First-principles data

1. Zr2TiAgC (space group P4/mmm): r2SCAN mean net atomic charge of Zr from Bader analysis 1.52 e, mean net atomic charge of Ti from Bader analysis 1.28 e, mean net atomic charge of Ag from Bader analysis -1.92 e, mean net atomic charge of C from Bader analysis -2.40 e
2. RbKAg2Br4 (space group I222): r2SCAN+rVV10 mean net atomic charge of Rb from Bader analysis 0.84 e, mean net atomic charge of K from Bader analysis 0.85 e, mean net atomic charge of Ag from Bader analysis 0.42 e, mean net atomic charge of Br from Bader analysis -0.63 e
3. Au<sub>2</sub>LaAs<sub>2</sub> (space group Cmcm): r2SCAN mean net atomic charge of La from Bader analysis 1.61 e, mean net atomic charge of Au from Bader analysis -0.15 e, mean net atomic charge of As from Bader analysis -0.65 e
4. InHg (space group R-3m): r2SCAN mean net atomic charge of Hg from Bader analysis -0.42 e, mean net atomic charge of In from Bader analysis 0.42 e
5. Cs3Te22 (space group I4/m): r2SCAN+rVV10 mean net atomic charge of Cs from Bader analysis 0.79 e, mean net atomic charge of Te from Bader analysis -0.11 e
6. hexagonal MnRb<sub>2</sub>F<sub>6</sub>: r2SCAN+U mean net atomic charge of Rb from Bader analysis 0.93 e, mean net atomic charge of Mn from Bader analysis 2.25 e, mean net atomic charge of F from Bader analysis -0.68 e
7. AuPtSc<sub>2</sub> (space group Fm-3m): r2SCAN mean net atomic charge of Sc from Bader analysis 1.68 e, mean net atomic charge of Pt from Bader analysis -1.85 e, mean net atomic charge of Au from Bader analysis -1.50 e
8. Ru<sub>2</sub>EuGe<sub>2</sub> (space group I4/mmm): r2SCAN mean net atomic charge of Eu from Bader analysis 1.43 e, mean net atomic charge of Ru from Bader analysis -0.55 e, mean net atomic charge of Ge from Bader analysis -0.16 e
9. hexagonal MnErO<sub>3</sub> (space group P6<sub>3</sub>cm): r2SCAN+U mean net atomic charge of Er from Bader analysis 2.21 e, mean net atomic charge of Mn from Bader analysis 1.79 e, mean net atomic charge of O from Bader analysis -1.33 e
10. C8H8DyNO9 (space group P-1): r2SCAN+rVV10 mean net atomic charge of N from Bader analysis -1.36 e, mean net atomic charge of H from Bader analysis 0.42 e, mean net atomic charge of Dy from Bader analysis 2.32 e, mean net atomic charge of C from Bader analysis 0.89 e, mean net atomic charge of O from Bader analysis -1.27 e
11. Pt<sub>6</sub>Ba<sub>2</sub>GeB (space group R-3m): r2SCAN mean net atomic charge of Ba from Bader analysis 1.33 e, mean net atomic charge of Pt from Bader analysis -0.54 e, mean net atomic charge of Ge from Bader analysis 0.41 e, mean net atomic charge of B from Bader analysis 0.20 e
12. MnSc<sub>2</sub>GeSi (space group C2/m): r2SCAN mean net atomic charge of Sc from Bader analysis 1.50 e, mean net atomic charge of Mn from Bader analysis -0.06 e, mean net atomic charge of Ge from Bader analysis -1.64 e, mean net atomic charge of Si from Bader analysis -1.31 e